Calculated properties

We ran r²SCAN+rVV10 on P4₂/mnm TaO₂(110) on a Pm3̄m PbTiO₃(100) substrate and found that its minimum distance across the interface d_min is 1.91 Å and its interface dipole (ID) is 0.541 eV. We ran r²SCAN+rVV10 on Pm-3m SrTl(110) on I4/mmm Sr2ZnN2(001) and found that its minimum distance across the interface d_min is 2.63 Å and its interface dipole (ID) is 2.11 eV. When P6̄2m TaN(101̄0) on an I4̄2d CuGaTe₂(103) substrate is calculated with r²SCAN+rVV10, the minimum distance across the interface d_min is 2.16 Å and the interface dipole (ID) is -0.95 eV. When Fm3̄m Al(100) on a P1̄ Bi₄O₇(100) substrate is calculated with r²SCAN+rVV10, the minimum distance across the interface d_min is 1.73 Å and the interface dipole (ID) is -0.133 eV. When Fm3̄m Au(100) on a P4/nmm NdOBr(001) substrate is calculated with r²SCAN+rVV10, the minimum distance across the interface d_min is 3.08 Å and the interface dipole (ID) is 0.692 eV. When I4₁/amd YSi₂(001) on a P6₃/mmc WSe₂(0001) substrate is calculated with r²SCAN+rVV10, the minimum distance across the interface d_min is 3.15 Å and the interface dipole (ID) is 0.20 eV. When Fd3̄m LaPt₂(100) on a Fm3̄m CsF(100) substrate is calculated with r²SCAN+rVV10, the minimum distance across the interface d_min is 2.28 Å. When Fm3̄m Cu(111) on a Fm3̄m Li₃Sb(111) substrate is calculated with r²SCAN+rVV10, the minimum distance across the interface d_min is 2.32 Å and the interface dipole (ID) is 2.34 eV. We ran r²SCAN+rVV10 on R3̄m LiPb(101̄1) on a P2₁/c LaVO₄(001) substrate and found that its minimum distance across the interface d_min is 1.88 Å and its interface dipole (ID) is -1.21 eV. When Fm3̄m Al(100) on an I4̄3d Th₃P₄(100) substrate is calculated with r²SCAN+rVV10, the minimum distance across the interface d_min is 2.48 Å and the interface dipole (ID) is 1.18 eV. When P63/mmc Pt2B(0001) on I41/a CaZnF4(101) is calculated with r²SCAN+rVV10, the minimum distance across the interface d_min is 2.07 Å and the interface dipole (ID) is -0.13 eV. We ran r²SCAN+rVV10 on Fm3̄m Th(100) on a F4̄3m BAs(110) substrate and found that its minimum distance across the interface d_min is 2.69 Å and its interface dipole (ID) is -1.35 eV.